GGA-PBEsol gives Nb5TiCN5 in P3m1, trigonal a resistivity at 300 K of 25.0 μΩ cm.